With r2SCAN, we obtain for Co₂Ga₂Ta₃(001) (space group I4/mmm) (slab: large) an adsorption energy of F by r2SCAN of -1.60 eV.